DFT results

* ordered Sc0.5In0.5N (R-3m, rhombohedral): r²SCAN average electron effective mass 0.47 mₑ